Computed values

NiC$_6$N$_2$H$_4$Br$_2$(100) surface [Pmc2$_1$], terminated by a half layer of Br, with NiC$_6$N$_2$H$_4$ beneath by r2SCAN+rVV10 => μ$_{loc}$ (topmost Ni atoms) 0.04 Bohr magnetons
Ba3Cr2MoO9 [P63/mmc], (10-12) surface, ending in Ba (out of BaO2) over half a plane of Ba, 2 O (out of BaO2) and Cr by r2SCAN+U => μ$_{loc}$ (topmost Cr atoms) 2.09 Bohr magnetons
CuMg2O3 [C2/m], (001) surface, ending in Mg over O by DFT (r2SCAN) => μ$_{loc}$ (topmost Cu atoms) 0.53 Bohr magnetons
Eu2Cu(SO4)2(TeO3)2 [P-1], (001) surface, ending in Eu over O by DFT (r2SCAN) => μ$_{loc}$ (topmost Eu atoms) 6.06 Bohr magnetons, μ$_{loc}$ (topmost Cu atoms) 0.56 Bohr magnetons
Ge$_2$MgMnO$_6$(110) surface [C2/c], O-terminated, with Mn beneath by r2SCAN+U => μ$_{loc}$ (topmost Mn atoms) 3.98 Bohr magnetons
Ir$_3$NiTi$_4$(114) surface [I4/mmm], Ir3NiTi4-terminated, with Ir3NiTi4 beneath by DFT (r2SCAN) => μ$_{loc}$ (topmost Ni atoms) 0.08 Bohr magnetons
Mn$_3$Sn$_2$(100) surface [Pnma], terminated by 2 Mn, with MnSn beneath by DFT (r2SCAN) => μ$_{loc}$ (topmost Mn atoms) 4.15 Bohr magnetons
Ba$_3$O$_9$Ta$_2$V(0001) surface [P$\bar{3}$m1], terminated by a half layer of V, with Ba beneath by r2SCAN+U => μ$_{loc}$ (topmost V atoms) 1.76 Bohr magnetons
GeVO4 [Cmmm], (100) surface, ending in O over GeVO2 by r2SCAN+U => μ$_{loc}$ (topmost V atoms) 0.69 Bohr magnetons
CoN(110) surface [F$\bar{4}$3m], CoN-terminated, with CoN beneath by DFT (r2SCAN) => μ$_{loc}$ (topmost Co atoms) 0.61 Bohr magnetons
C14 TaCo2 [P63/mmc], (10-10) surface, ending in Ta2Co over 2 Co by DFT (r2SCAN) => μ$_{loc}$ (topmost Co atoms) 1.83 Bohr magnetons
CoIn$_3$Y$_8$(10$\bar{1}$0) surface [P6$_3$mc], terminated by 2 Y, with Y beneath by DFT (r2SCAN) => μ$_{loc}$ (topmost Co atoms) 0.16 Bohr magnetons